DFT results

compound  space group  case  method  remark  result
YSeF  P4/nmm  neutral Se vacancy, 24-atom cell  r²SCAN  -  total spin moment per cell 0.074 μB; maximum site-projected spin moment 0.004 μB
Sr4Fe3IrO12  P4/m  -  r²SCAN+U  -  E above hull 0.0 meV/atom; density ρ 6.26 g/cc; formation energy with SOC -2.218 eV atom⁻¹
tetragonal iron platinum (001) on an orthorhombic Sr<sub>2</sub>Sn (001) substrate  -  -  r²SCAN+rVV10  -  shortest interatomic distance across the interface 2.73 Å; interfacial dipole shift 2.55 eV
WAl5  P6322  -  r²SCAN+SOC  The undoped crystal's own electrons and holes change the coefficient by 10 μV/K or more up to 10²¹ per cm³ at 300 K, up to 10²¹ at 600 K and up to 10²¹ at 900 K, and the second set's often at heavier doping and lower temperature too. Those values, of which some even have their sign reversed, hang on the overlap, and on giving electrons and holes the same relaxation time. HSE06 gives these bands no gap  intrinsic σ/τ at 300 K 330 ×10¹⁸ per Ω m s; intrinsic σ/τ at 600 K 330 ×10¹⁸ per Ω m s; intrinsic σ/τ at 900 K 320 ×10¹⁸ per Ω m s
InAsS3  Cmc21  In vacancy, in the growth that favours it most  r²SCAN+rVV10 with HSE06 band edges  further charges may be stable  formation energy for E<sub>F</sub> in the middle of the band gap 0.04 eV
Zr<sub>2</sub>In  I4/mmm  -  SG4  without LO-TO splitting  maximum zone-center phonon frequency (no LO-TO splitting) 177 cm⁻¹
Ti<sub>4</sub>VSi<sub>3</sub>  I4/mcm  -  r²SCAN  -  ħω_p (intraband, unscreened) 2.56 eV; minimum principal-axis bare plasma energy ħω_p,min 1.99 eV; lowest plasmon excitation energy 18.98 eV; solar absorptance at zero transmittance 45 %; luminous transmittance of a 10 nm thick film 24 %; hyperbolic spectral bandwidth Δ(ħω) 0.00 eV
La3PtBi  Cmcm  -  r²SCAN+rVV10  -  Fermi-level DOS projected onto La 5d orbitals (per eV per La atom) 1.03; Fermi-level DOS projected onto La 4f orbitals (per eV per La atom) 0.10; Fermi-level DOS projected onto Pt 5d orbitals (per eV per Pt atom) 0.11; Fermi-level DOS projected onto Bi 6s orbitals (per eV per Bi atom) 0.020; Fermi-level DOS projected onto Bi 6p orbitals (per eV per Bi atom) 0.25
Sn<sub>20</sub>Te<sub>9</sub>S<sub>30</sub>Cl<sub>20</sub>  P1  gap: HSE06, wavelength: 193, period: 100, width: 30, height: 150  r²SCAN+rVV10 with the gap of HSE06, with independent particles  -  Re(ñ) of the film at 193 nm 2.25; imaginary refractive index k of the film at 193 nm 1.56
Na5AgAs2S8  Pm  -  r²SCAN  -  calculated bandgap energy 2.1 eV
Ba2SrB18  P4/mmm  -  r²SCAN  -  average Ba Bader charge 1.43 e; average Sr Bader charge 1.55 e; average B Bader charge -0.25 e
Ba5Au2O8  I4/mmm  at 600 K  r²SCAN  -  phononic part of the thermal conductivity 1.3 W m⁻¹ K⁻¹; monoisotopic lattice thermal conductivity 1.3 W m⁻¹ K⁻¹; κ<sub>lat</sub> (grain size 100 nm) 1.2 W m⁻¹ K⁻¹; lattice contribution to the thermal diffusivity 0.59 mm²/s; isochoric heat capacity Cv 2.27 MJ/(m³ K); heat-capacity-weighted anharmonic phonon linewidth as a percentage of frequency 7.4
BaB<sub>5</sub>O<sub>4</sub>  Pmn2<sub>1</sub>  -  GGA-PBEsol  -  bulk elastic modulus 144 GPa
WAl2  Cmcm  -  HSE  -  lowest zone-centre optic mode frequency (negative when imaginary) 128.5 cm⁻¹
CoAu<sub>7</sub>Si<sub>2</sub>  I4/mmm  -  DFT-LDA  -  net spin moment 0.2 μB per atom
CaIn2SnTe4  P2/m  -  r²SCAN+rVV10  -  DOS at the Fermi level (SOC included) 0.48 per eV per atom